Simulation summary

SrCaTi2O6 (Pmc2_1), mobile electrons by r²SCAN with spin–orbit coupling -> highest power factor over relaxation time (300 K) 27 ×10¹⁰ W/(m K² s), highest power factor over relaxation time (600 K) 65 ×10¹⁰ W/(m K² s), highest power factor over relaxation time (900 K) 96 ×10¹⁰ W/(m K² s)
Cu2CdGeSeS3 (Cm), holes by HSE06 with spin–orbit coupling -> highest power factor over relaxation time (300 K) 15 ×10¹⁰ W/(m K² s), highest power factor over relaxation time (600 K) 45 ×10¹⁰ W/(m K² s), highest power factor over relaxation time (900 K) 76 ×10¹⁰ W/(m K² s)
BaSeS2 (P-42_1m), p-type carriers by r²SCAN with spin–orbit coupling -> highest power factor over relaxation time (with a coefficient of at least 100 microvolt per K, 300 K) 9.7 ×10¹⁰ W/(m K² s)
cubic Rb2TiF6, mobile electrons by HSE06 with spin–orbit coupling (remark: The electrons are so heavy that they may hop rather than move in bands, which the calculation assumes) -> highest power factor over relaxation time (300 K) 5.4 ×10¹⁰ W/(m K² s), highest power factor over relaxation time (600 K) 3.4 ×10¹⁰ W/(m K² s), highest power factor over relaxation time (900 K) 2.4 ×10¹⁰ W/(m K² s)
SrBiO3 (C2/c), p-type carriers by HSE06 with spin–orbit coupling -> highest power factor over relaxation time (300 K) 30 ×10¹⁰ W/(m K² s), highest power factor over relaxation time (600 K) 46 ×10¹⁰ W/(m K² s), highest power factor over relaxation time (900 K) 55 ×10¹⁰ W/(m K² s)
Cd2GeP4 (Pnma), mobile electrons by HSE06 with spin–orbit coupling -> highest power factor over relaxation time (300 K) 13 ×10¹⁰ W/(m K² s), highest power factor over relaxation time (600 K) 28 ×10¹⁰ W/(m K² s), highest power factor over relaxation time (900 K) 41 ×10¹⁰ W/(m K² s)
beta-BaB4O7, p-type carriers by HSE06 with spin–orbit coupling -> highest power factor over relaxation time (300 K) 14 ×10¹⁰ W/(m K² s), highest power factor over relaxation time (600 K) 17 ×10¹⁰ W/(m K² s), highest power factor over relaxation time (900 K) 18 ×10¹⁰ W/(m K² s)
Ba2CaS3 (P-3m1), mobile electrons by r²SCAN with spin–orbit coupling -> highest power factor over relaxation time (300 K) 11 ×10¹⁰ W/(m K² s), highest power factor over relaxation time (600 K) 29 ×10¹⁰ W/(m K² s), highest power factor over relaxation time (900 K) 51 ×10¹⁰ W/(m K² s)
BaBiAlS4 (P2_1/m), p-type carriers by r²SCAN with spin–orbit coupling -> highest power factor over relaxation time (300 K) 13 ×10¹⁰ W/(m K² s), highest power factor over relaxation time (600 K) 21 ×10¹⁰ W/(m K² s), highest power factor over relaxation time (900 K) 29 ×10¹⁰ W/(m K² s)
Er2O2S (P-3m1), p-type carriers by hybrid DFT (HSE06) -> highest power factor over relaxation time (300 K) 17 ×10¹⁰ W/(m K² s), highest power factor over relaxation time (600 K) 34 ×10¹⁰ W/(m K² s), highest power factor over relaxation time (900 K) 48 ×10¹⁰ W/(m K² s)
Cu2ZnSiTe2Se2 (Fmm2), mobile electrons by HSE06 with spin–orbit coupling -> highest power factor over relaxation time (300 K) 2.7 ×10¹⁰ W/(m K² s), highest power factor over relaxation time (600 K) 9.5 ×10¹⁰ W/(m K² s), highest power factor over relaxation time (900 K) 22 ×10¹⁰ W/(m K² s)
AgPS (Pnma), p-type carriers by HSE06 with spin–orbit coupling -> highest power factor over relaxation time (300 K) 4.3 ×10¹⁰ W/(m K² s), highest power factor over relaxation time (600 K) 12 ×10¹⁰ W/(m K² s), highest power factor over relaxation time (900 K) 21 ×10¹⁰ W/(m K² s)
Al7BN8 (Cm), electrons by HSE06 with spin–orbit coupling -> highest power factor over relaxation time (300 K) 3.0 ×10¹⁰ W/(m K² s), highest power factor over relaxation time (600 K) 8.3 ×10¹⁰ W/(m K² s), highest power factor over relaxation time (900 K) 16 ×10¹⁰ W/(m K² s)
BaSrNb4O12 (P4/mmm), mobile electrons by HSE06 with spin–orbit coupling -> highest power factor over relaxation time (300 K) 22 ×10¹⁰ W/(m K² s), highest power factor over relaxation time (600 K) 63 ×10¹⁰ W/(m K² s), highest power factor over relaxation time (900 K) 100 ×10¹⁰ W/(m K² s)
GaSe2 (P1), electrons by r²SCAN with spin–orbit coupling (remark: The undoped crystal's own electrons and holes change the coefficient by 10 μV/K or more up to 10¹⁸ per cm³ at 900 K, and the second set's often at heavier doping and lower temperature too. Those values hang on the gap, and on giving electrons and holes the same relaxation time. r2SCAN usually makes a gap too narrow. HSE06 gives these bands a gap of 1.57 eV) -> highest power factor over relaxation time (300 K) 15 ×10¹⁰ W/(m K² s), highest power factor over relaxation time (600 K) 48 ×10¹⁰ W/(m K² s), highest power factor over relaxation time (900 K) 86 ×10¹⁰ W/(m K² s)
Ba5TeSe4 (Immm), electrons by HSE06 with spin–orbit coupling -> highest power factor over relaxation time (300 K) 9.2 ×10¹⁰ W/(m K² s), highest power factor over relaxation time (600 K) 27 ×10¹⁰ W/(m K² s), highest power factor over relaxation time (900 K) 50 ×10¹⁰ W/(m K² s)
Dy2O2S (P-3m1), p-type carriers by hybrid DFT (HSE06) -> highest power factor over relaxation time (300 K) 16 ×10¹⁰ W/(m K² s), highest power factor over relaxation time (600 K) 33 ×10¹⁰ W/(m K² s), highest power factor over relaxation time (900 K) 47 ×10¹⁰ W/(m K² s)
BaMgF4 (Cmc2_1), p-type carriers by HSE06 with spin–orbit coupling (remark: The holes are so heavy that they may hop rather than move in bands, which the calculation assumes) -> highest power factor over relaxation time (300 K) 15 ×10¹⁰ W/(m K² s), highest power factor over relaxation time (600 K) 16 ×10¹⁰ W/(m K² s), highest power factor over relaxation time (900 K) 15 ×10¹⁰ W/(m K² s)
MoN2 (P6_3/mmc), mobile electrons by HSE06 with spin–orbit coupling -> highest power factor over relaxation time (300 K) 31 ×10¹⁰ W/(m K² s), highest power factor over relaxation time (600 K) 67 ×10¹⁰ W/(m K² s), highest power factor over relaxation time (900 K) 110 ×10¹⁰ W/(m K² s)
Ag2VO2(PO4) (C2/m), p-type carriers by r²SCAN with spin–orbit coupling (remark: The holes are so heavy that they may hop rather than move in bands, which the calculation assumes) -> highest power factor over relaxation time (300 K) 7.0 ×10¹⁰ W/(m K² s), highest power factor over relaxation time (600 K) 9.0 ×10¹⁰ W/(m K² s), highest power factor over relaxation time (900 K) 9.5 ×10¹⁰ W/(m K² s)
AgCuGa2O4 (P-6m2), p-type carriers by r²SCAN with spin–orbit coupling (remark: The undoped crystal's own electrons and holes change the coefficient by 10 μV/K or more up to 10¹⁹ per cm³ at 600 K and up to 10²⁰ at 900 K, and the second set's often at heavier doping and lower temperature too. Those values, of which some even have their sign reversed, hang on the gap, and on giving electrons and holes the same relaxation time. r2SCAN usually makes a gap too narrow. HSE06 gives these bands a gap of 1.64 eV) -> highest power factor over relaxation time (300 K) 37 ×10¹⁰ W/(m K² s), highest power factor over relaxation time (600 K) 52 ×10¹⁰ W/(m K² s), highest power factor over relaxation time (900 K) 60 ×10¹⁰ W/(m K² s)
Y2GeNbN5 (Cmc21), holes by HSE06 with spin–orbit coupling -> highest power factor over relaxation time (with a coefficient of at least 100 microvolt per K, 300 K) 4.2 ×10¹⁰ W/(m K² s)
TlIn3F10 (Pmma), electrons by HSE06 with spin–orbit coupling -> highest power factor over relaxation time (300 K) 6.3 ×10¹⁰ W/(m K² s), highest power factor over relaxation time (600 K) 16 ×10¹⁰ W/(m K² s), highest power factor over relaxation time (900 K) 24 ×10¹⁰ W/(m K² s)
AgZnAsO4 (I-4), holes by HSE06 with spin–orbit coupling -> highest power factor over relaxation time (300 K) 27 ×10¹⁰ W/(m K² s), highest power factor over relaxation time (600 K) 46 ×10¹⁰ W/(m K² s), highest power factor over relaxation time (900 K) 51 ×10¹⁰ W/(m K² s)
Ba3(BO3)2 (R-3c), mobile electrons by HSE06 with spin–orbit coupling -> highest power factor over relaxation time (300 K) 16 ×10¹⁰ W/(m K² s), highest power factor over relaxation time (600 K) 34 ×10¹⁰ W/(m K² s), highest power factor over relaxation time (900 K) 46 ×10¹⁰ W/(m K² s)
KHoS2 (R-3m), mobile electrons by r²SCAN with spin–orbit coupling -> highest power factor over relaxation time (300 K) 12 ×10¹⁰ W/(m K² s), highest power factor over relaxation time (600 K) 34 ×10¹⁰ W/(m K² s), highest power factor over relaxation time (900 K) 62 ×10¹⁰ W/(m K² s)
CaAgSb (Pnma), mobile electrons by HSE06 with spin–orbit coupling -> highest power factor over relaxation time (300 K) 9.1 ×10¹⁰ W/(m K² s), highest power factor over relaxation time (900 K) 54 ×10¹⁰ W/(m K² s)
CaMoN3 (C2/m), mobile electrons by HSE06 with spin–orbit coupling -> highest power factor over relaxation time (300 K) 21 ×10¹⁰ W/(m K² s), highest power factor over relaxation time (600 K) 35 ×10¹⁰ W/(m K² s), highest power factor over relaxation time (900 K) 37 ×10¹⁰ W/(m K² s)
CoAsS (Pmn2_1), p-type carriers by r²SCAN with spin–orbit coupling (remark: The undoped crystal's own electrons and holes change the coefficient by 10 μV/K or more up to 10¹⁹ per cm³ at 300 K, up to 10²⁰ at 600 K and up to 10²⁰ at 900 K, and the second set's often at heavier doping and lower temperature too. Those values hang on the gap, and on giving electrons and holes the same relaxation time. r2SCAN usually makes a gap too narrow. HSE06 gives these bands a gap of 0.78 eV) -> highest power factor over relaxation time (300 K) 5.2 ×10¹⁰ W/(m K² s), highest power factor over relaxation time (600 K) 12 ×10¹⁰ W/(m K² s), highest power factor over relaxation time (900 K) 17 ×10¹⁰ W/(m K² s)
Ba2SnSbP (P21/m), electrons by HSE06 with spin–orbit coupling -> highest power factor over relaxation time (300 K) 2.9 ×10¹⁰ W/(m K² s), highest power factor over relaxation time (600 K) 12 ×10¹⁰ W/(m K² s), highest power factor over relaxation time (900 K) 26 ×10¹⁰ W/(m K² s)
BaAg2SiSe4 (I222), electrons by HSE06 with spin–orbit coupling -> highest power factor over relaxation time (with a coefficient of at least 100 microvolt per K, 300 K) 2.1 ×10¹⁰ W/(m K² s), highest power factor over relaxation time (with a coefficient of at least 100 microvolt per K, 600 K) 9.4 ×10¹⁰ W/(m K² s)
SrTeO4 (Pbcn), holes by r²SCAN with spin–orbit coupling -> highest power factor over relaxation time (300 K) 17 ×10¹⁰ W/(m K² s), highest power factor over relaxation time (600 K) 26 ×10¹⁰ W/(m K² s), highest power factor over relaxation time (900 K) 25 ×10¹⁰ W/(m K² s)